{"compound": "Pb2SnSTe2", "space_group": "#156", "method": "DFT-r2SCAN", "volume [Å³/atom]": 31.3}
{"compound": "Ag2Te2Se3", "space_group": "P-1", "method": "r²SCAN+rVV10", "ratio of absorption cross-section to particle volume for a small sphere suspended in water at wavelengths of 400 to 700 nm [μm²/μm³]": 10, "ratio of absorption cross-section to particle volume for a small sphere suspended in water at wavelengths of 700 to 1350 nm [μm²/μm³]": 4.1}
{"compound": "amorphous Se-Sb-S (32 at.% Sb and 5 at.% S, balance Se)", "method": "r²SCAN+rVV10", "remark": "a learned potential made the glass", "dens. [g/cm3]": 5.06}
{"compound": "RbHI2", "space_group": "#140", "method": "DFT-r2SCAN", "net spin moment [μ_B/atom]": 0.00}
{"compound": "TiSn3O8", "space_group": "#71", "system": "titanium-site aluminum", "method": "DFT-HSE06", "remark": "further charges may be stable", "full width at half maximum of the emission band at 300 K for electron capture at charge 0 [eV]": 0.70}
{"compound": "NdVO4", "space_group": "#141", "method": "optB86b-vdW", "remark": "4f levels left out", "theoretical direct band gap [eV]": 2.94, "measured": "optical gap = 3.72 eV (zircon, single crystal, 298 K, UV-vis absorption)"}
{"compound": "Ba4Ag3Au15", "space_group": "#155", "method": "DFT-r2SCAN", "formation energy from the elements [eV atom⁻¹]": -0.51}
{"compound": "ScO2", "space_group": "#12", "method": "DFT-r2SCAN", "formation energy from the elements [eV atom⁻¹]": -3.14}
{"compound": "RbAuSe2", "space_group": "#63", "method": "r²SCAN+rVV10", "hole eff. mass (c direction) [m_0]": 0.84, "hole effective mass along b [m_0]": 1.7, "mh* along a [m_0]": 3.9}
{"compound": "Li2HgPuCl8", "space_group": "#10", "method": "r²SCAN+rVV10", "magnitude of the spin contribution to the plutonium magnetic moment in the presence of SOC [Bohr magnetons]": 3.65, "total spin moment (SOC included) [μB per formula unit]": 3.84}
{"compound": "Ti2Pd6Pt", "space_group": "#12", "method": "DFT-r2SCAN", "remark": "metallic, and in good metals electrons carry most of the heat", "B/G ratio": 2.87, "P-wave velocity VP [km/s]": 5.03, "shear wave velocity [km/s]": 2.45, "average speed of sound [km/s]": 2.76, "Debye characteristic temperature [K]": 334, "minimum phonon thermal conductivity [W/(m K)]": 0.91}
{"compound": "Sr2AuZn", "space_group": "#11", "method": "PET-OMat-S (machine-learned potential)", "formation energy from the elements [eV atom⁻¹]": -0.52}